Computed values

With r²SCAN, we obtain for NaH2S(SeH) in P21 an electronic contribution to the dielectric constant from r2SCAN of 3.30.